Calculated properties

AuHgS (C2/m) was studied in MACE-MPA-0 (machine-learned potential), where its unit-cell volume (Z = 4) equals 317.7 Å³ and its volume per atom equals 26.48 Å³.

Mg2AuGaSe4 (I-42m) was studied in DFT (PBEsol), where its unit-cell volume (Z = 2) equals 400.6 Å³.

LaPtO3 (Pbcm) was studied in DFT (r2SCAN), where its unit-cell volume equals 299.6 Å³, its number of atoms in the cell equals 20 and its volume per atom equals 14.98 Å³.

Sr5Bi2O2 (Ima2) was studied in hybrid DFT (HSE06), where its unit-cell volume equals 1092 Å³ and its number of formula units Z equals 4.